compound & space group & case & method & result \\
\hline
Bi$_7$RhBr$_8$ & P2$_1$/c & point defect $\mathrm{Li_{i}}$ & r2SCAN+rVV10, against HSE06's band edges & position of the defect's donor level below E$_{CBM}$ 0.28 eV; acceptor ionisation energy (E$_A$ − E$_V$) 1.03 eV; depth of the deepest CTL from the closest band edge 0.28 eV \\
YCoAsH & P4/nmm & - & r2SCAN & cobalt site moment 0.84 μB \\